crystal & symmetry & case & method & result \\
\hline
TlCuHfSe3 & Cmcm & absolute temperature 300 K & r2SCAN & median group velocity of heat-carrying phonons along the direction of lowest thermal conductivity 1.3 km s⁻¹; median phonon lifetime (heat-carrying modes, minimum-κ direction) 21 ps \\
CsLiHgS2 & Cmme & at 300 K & r²SCAN+rVV10 & median group velocity of heat-carrying phonons along the direction of lowest thermal conductivity 0.94 km s⁻¹; median phonon lifetime (heat-carrying modes, minimum-κ direction) 11 ps \\
CaCr2Se4 & P2/m & absolute temperature 600 K & r2SCAN & median group velocity of heat-carrying phonons along the direction of lowest thermal conductivity 1.3 km s⁻¹; median phonon lifetime (heat-carrying modes, minimum-κ direction) 3.6 ps \\
BaMo2O2(P2O7)2 & P21/c & absolute temperature 300 K & r²SCAN+U & median group speed of heat-conducting phonon modes 1.9 km s⁻¹ \\
CsTiF4 & P4/nmm & absolute temperature 300 K & r²SCAN+U & median group velocity of heat-carrying phonons along the direction of lowest thermal conductivity 1.7 km s⁻¹; median phonon lifetime (heat-carrying modes, minimum-κ direction) 2.0 ps \\
palladium(II) bromide & C2/c & absolute temperature 300 K & r²SCAN+rVV10 & median group velocity of heat-carrying phonons along the direction of lowest thermal conductivity 0.89 km s⁻¹; median phonon lifetime (heat-carrying modes, minimum-κ direction) 11 ps \\
Ca5Ge2P6 & Pbam & absolute temperature 300 K & r2SCAN & median speed of heat-carrying phonons along the highest-κ direction 2.1 km s⁻¹; median heat-carrier lifetime in the most thermally conductive direction 5.1 ps \\
Al4TiO8 & C2/m & at 300 K & r2SCAN & median speed of heat-carrying phonons along the highest-κ direction 4.1 km s⁻¹; median heat-carrier lifetime in the most thermally conductive direction 4.8 ps \\
CsNdCdTe3 & Cmcm & absolute temperature 300 K & r²SCAN+rVV10 & median group velocity of heat-carrying phonons along the direction of lowest thermal conductivity 0.73 km s⁻¹; median phonon lifetime (heat-carrying modes, minimum-κ direction) 14 ps \\
CsYCdSe3 & Cmcm & absolute temperature 600 K & r²SCAN+rVV10 & median speed of heat-carrying phonons along the highest-κ direction 1.3 km s⁻¹; median heat-carrier lifetime in the most thermally conductive direction 3.2 ps \\
ZnInMoF6 & P312 & at 300 K & r²SCAN+U & median speed of heat-carrying phonons along the highest-κ direction 1.3 km s⁻¹; median heat-carrier lifetime in the most thermally conductive direction 1.0 ps \\
MgTe & R-3m & at 600 K & r²SCAN+rVV10 & median speed of heat-carrying phonons along the highest-κ direction 1.5 km s⁻¹; median heat-carrier lifetime in the most thermally conductive direction 12 ps \\
PrZnSbO & P4/nmm & absolute temperature 300 K & r2SCAN & median speed of heat-carrying phonons along the highest-κ direction 1.7 km s⁻¹; median heat-carrier lifetime in the most thermally conductive direction 5.9 ps \\
YScO2Se & P21/m & absolute temperature 300 K & r2SCAN & median group velocity of heat-carrying phonons along the direction of lowest thermal conductivity 2.0 km s⁻¹; median phonon lifetime (heat-carrying modes, minimum-κ direction) 14 ps \\
KCoUSe3 & Cmcm & absolute temperature 300 K & r²SCAN+rVV10 & median speed of heat-carrying phonons along the highest-κ direction 1.3 km s⁻¹; median heat-carrier lifetime in the most thermally conductive direction 11 ps \\
potassium μ-oxo-bis(pentachlororuthenate(IV)) & I4/mmm & absolute temperature 300 K & r²SCAN+rVV10 & median group speed of heat-conducting phonon modes 1.8 km s⁻¹ \\
BiMnS2Cl & Pnma & absolute temperature 300 K & r2SCAN & median speed of heat-carrying phonons along the highest-κ direction 1.4 km s⁻¹; median heat-carrier lifetime in the most thermally conductive direction 6.9 ps \\
Sr2AlO3F & P4/nmm & absolute temperature 300 K & r2SCAN & median group velocity of heat-carrying phonons along the direction of lowest thermal conductivity 2.4 km s⁻¹; median phonon lifetime (heat-carrying modes, minimum-κ direction) 16 ps \\
Cs2LiLa(BO3)2 & Pbcm & absolute temperature 300 K & r2SCAN & median group speed of heat-conducting phonon modes 1.7 km s⁻¹ \\
4H-SnS2 & P63mc & at 600 K & r²SCAN+rVV10 & median group velocity of heat-carrying phonons along the direction of lowest thermal conductivity 1.5 km s⁻¹; median phonon lifetime (heat-carrying modes, minimum-κ direction) 27 ps \\
Sr6Fe(CN2)2N3 & P21212 & absolute temperature 300 K & r2SCAN & median speed of heat-carrying phonons along the highest-κ direction 1.8 km s⁻¹; median heat-carrier lifetime in the most thermally conductive direction 2.9 ps \\
silver indium tungstate & P2/c & absolute temperature 300 K & r2SCAN & median speed of heat-carrying phonons along the highest-κ direction 1.5 km s⁻¹; median heat-carrier lifetime in the most thermally conductive direction 5.0 ps \\
Cs2ZrSe3 & Cmcm & absolute temperature 300 K & r²SCAN+rVV10 & median speed of heat-carrying phonons along the highest-κ direction 1.8 km s⁻¹; median heat-carrier lifetime in the most thermally conductive direction 1.3 ps \\
Ac3O4I & P4/mmm & absolute temperature 300 K & r2SCAN & median group velocity of heat-carrying phonons along the direction of lowest thermal conductivity 1.5 km s⁻¹; median phonon lifetime (heat-carrying modes, minimum-κ direction) 29 ps \\
calcium sulfate & P6222 & absolute temperature 600 K & r2SCAN & median group speed of heat-conducting phonon modes 3.3 km s⁻¹ \\
AgZnIrF6 & P-31c & at 300 K & r2SCAN & median group velocity of heat-carrying phonons along the direction of lowest thermal conductivity 1.2 km s⁻¹; median phonon lifetime (heat-carrying modes, minimum-κ direction) 6.3 ps \\
YAu2(SO4)4 & C2/m & absolute temperature 300 K & r2SCAN & median speed of heat-carrying phonons along the highest-κ direction 1.8 km s⁻¹; median heat-carrier lifetime in the most thermally conductive direction 4.3 ps \\
GaSnON & Pca21 & absolute temperature 300 K & r²SCAN+rVV10 & median group velocity of heat-carrying phonons along the direction of lowest thermal conductivity 1.6 km s⁻¹; median phonon lifetime (heat-carrying modes, minimum-κ direction) 210 ps \\
VPd2 & Immm & at 600 K & r2SCAN & median speed of heat-carrying phonons along the highest-κ direction 1.7 km s⁻¹; median heat-carrier lifetime in the most thermally conductive direction 2.6 ps \\
BaMn(BO3)2 & R-3 & at 300 K & r²SCAN+U & median group velocity of heat-carrying phonons along the direction of lowest thermal conductivity 2.2 km s⁻¹; median phonon lifetime (heat-carrying modes, minimum-κ direction) 22 ps \\
hafnium disulfide & R-3m & absolute temperature 300 K & r²SCAN+rVV10 & median group velocity of heat-carrying phonons along the direction of lowest thermal conductivity 1.4 km s⁻¹; median phonon lifetime (heat-carrying modes, minimum-κ direction) 51 ps \\
GaCrSe3 & Cmc21 & absolute temperature 300 K & r²SCAN+rVV10 & median speed of heat-carrying phonons along the highest-κ direction 1.8 km s⁻¹; median heat-carrier lifetime in the most thermally conductive direction 28 ps \\